Formula, Symmetry, Case, Method, Remark, Result
CaMgZnGa, F-43m, -, r2SCAN, -, lightness (L*) 91; a* -4; CIELAB b* 9; C* (CIELAB color) 10
SrPt2ZnGa, I-4m2, -, HSE06, -, density of states within about 0.2 eV of the Fermi energy 0.345 states/eV per atom
InSbS3, Pnma, point defect V_{In}, HSE06, further charges may be stable, (+1/+3) defect level above the top of the valence band 0.62 eV; (+1/+3) defect level below the bottom of the conduction band 1.52 eV; (-3/+1) defect level above the top of the valence band 1.28 eV; (-3/+1) defect level below the bottom of the conduction band 0.87 eV
LuFeC2, Amm2, -, r2SCAN+SOC, -, MAE/V 0.77 MJ/m³; magnetic anisotropy energy (MAE) 0.22 meV per magnetic atom; anisotropy field 4.4 T; magnetic hardness parameter √(K/(μ₀M_s²)) 2.26; upper limit of the energy product 37 kJ/m³; spin-only magnetisation 0.43 T
ZrTeS4, P2/m, +5.4% shear strain between [100] and [010], LDA, -, theoretical E_gap 0.96 eV
"I-42d ZnGeP2 (100) deposited on F-43m AlP (100), lattice match 2", -, -, r2SCAN+rVV10 with HSE06 band edges, not checked against measurements, valence band lineup (ZnGeP2 measured from AlP) 0.74 eV; conduction band lineup (ZnGeP2 measured from AlP) 0.34 eV
Mg2Ag3Cd3, P-6m2, -0.8% uniaxial strain along [1-100], r2SCAN, -, avg. transverse strain εT 0.236 %
NiAu4Zn5, P4/mmm, -, r2SCAN, -, reflectivity for light of wavelength 450 nm 59 %; reflectivity for light of wavelength 550 nm 63 %; reflectivity for light of wavelength 633 nm 70 %; reflectivity for light of wavelength 650 nm 73 %
Y3Rh4, R-3, -, r2SCAN, -, "ħω_p (intraband, unscreened) 2.75 eV; lowest plasmon energy 11.11 eV; plasmonic quality factor −ε1/ε2 at 633 nm 0.06; αs (opaque sample) 44 %; visible light transmittance of a 10 nm film 28 %; width of the photon-energy range with hyperbolic dispersion 0.00 eV"
β-Ga2Se3, Cc, -, "r2SCAN, harmonic", -, ω_max (r2SCAN) 298 1/cm; minimum r2SCAN phonon frequency at cell-doubling zone-boundary points (negative if imaginary) 40 1/cm; r2SCAN ratio of the top to the bottom of the first phonon gap (1 if gapless) 1.15; r2SCAN harmonic volumetric specific heat at 298 K 1.546 MJ/(m³·K)
Ca4CuGa, I422, -, r2SCAN, -, average volume of calcium atoms by Bader partitioning 19.3 Å3; average volume of copper atoms by Bader partitioning 48.4 Å3; average volume of gallium atoms by Bader partitioning 53.1 Å3
GeSeS, P21/c, point defect F_{Se}, r2SCAN+rVV10 with HSE06 band edges, -, (0/+1) defect level above the top of the valence band 1.14 eV; (0/+1) defect level below the bottom of the conduction band 1.47 eV; (-1/0) defect level above the top of the valence band 1.36 eV; (-1/0) defect level below the bottom of the conduction band 1.25 eV
B2 CdLa, -, -, r2SCAN, -, density of states within about 0.2 eV of the Fermi energy 1.304 states/eV per atom; mean Fermi velocity ⟨vF⟩ 2.921 10⁵ m/s; arithmetic mean of the Voigt and Reuss shear moduli 19.28 GPa; polycrystalline Young's modulus (Hill) 50.79 GPa; stiffness matrix element C11 57.98 GPa; stiffness matrix element C12 40.41 GPa
La4Sb3As, Cmmm, -, r2SCAN+rVV10, -, volume 33.5 Å3/atom
Ir2CuAl, P4mm, -, PET-MAD-S 1.6 (machine-learned potential), -, lowest q = 0 optical phonon frequency ν_opt (minus sign if imaginary) 99.33 1/cm
Sr4Rh3C5, C2/m, "wavelength: 555, thickness: 200", PBEsol, -, "minimum plasma frequency over polarization directions 0.40 eV; ωp,mid/ωp,max (principal values) 0.57; optical reflectance for 555 nm light 37 %; plasmonic quality factor −ε1/ε2 at 555 nm 0.00; L* 68.2; a* 1"